First-principles data

Ta3H2 (C2/m, #12) / DFT (r2SCAN) / energy above hull: 12 meV/atom / cohesive energy: 5.91 eV/atom / states at Fermi level: 0.38 per eV per atom / unenhanced Sommerfeld coefficient: 4.45 mJ/(mol K²) / density: 15.36 g/cm³ / formation energy with spin-orbit coupling: -0.204 eV/atom
NbCu3 (P4/mmm) / DFT-PBEsol / lowest optical phonon at the zone centre (negative if imaginary): 131.3 cm⁻¹ / mean linear thermal expansion coefficient at 300 K: 11.76 10⁻⁶/K / mean Grüneisen parameter at 300 K: 1.948 / heat capacity at constant pressure at 300 K: 97.68 J/(mol K) / entropy at 298.15 K: 131.84 J/(mol K)
Sc5BS4 (I4/m, #87) / DFT (r2SCAN) / energy above hull: 14 meV/atom / cohesive energy: 5.68 eV/atom / states at Fermi level: 0.31 per eV per atom / unenhanced Sommerfeld coefficient: 7.2 mJ/(mol K²) / density: 3.50 g/cm³
LaAgGeTe3 (P21/m) / r2SCAN+rVV10 / isochoric heat capacity (50 K): 84.6 J/(mol K) / isochoric heat capacity (100 K): 127.2 J/(mol K) / isochoric heat capacity (200 K): 143.4 J/(mol K) / isochoric heat capacity (298 K): 147.0 J/(mol K) / isochoric heat capacity (600 K): 148.8 J/(mol K) / isochoric heat capacity (1000 K): 149.4 J/(mol K)